Simulation summary

orthorhombic In$_2$AlAs$_3$ in Imm2, No. 44
functional: PET-OMAD-S (machine-learned potential)
volume of the conventional unit cell: 315.6 Å³
number of atoms in the cell: 12

orthorhombic Ga$_6$P$_5$As in C222, No. 21
functional: PBEsol
volume of the conventional unit cell: 491.6 Å³
number of formula units Z: 2

tetragonal AlBSb$_2$ in P$\bar{4}$m2, No. 115
functional: HSE06
volume of the conventional unit cell: 185.7 Å³
number of atoms in the cell: 8

Ni8CN in Fm-3m
functional: MACE-MPA-0 (machine-learned potential)
volume of the conventional unit cell: 407.2 Å³
number of atoms in the cell: 40